First-principles data

compound & system & theory & remark & formation energy of the defect with charge +2 [eV] & formation energy of the defect with charge +1 [eV] & formation energy of the defect with charge 0 [eV] & formation energy of the defect with charge -1 [eV] \\
\hline
glassy O$_{63.64}$La$_{18.18}$Si$_{18.18}$ & vanadium-for-La substitution, site-averaged value, E$_{F}$ = E$_{v}$, elemental references V (bcc) and La (dhcp, ABAC stacking) & DFT-r2SCAN & the same calculation in HSE06 failed its lab check; a learned potential made the glass & 1.27 & 2.49 & 4.63 & 7.85 \\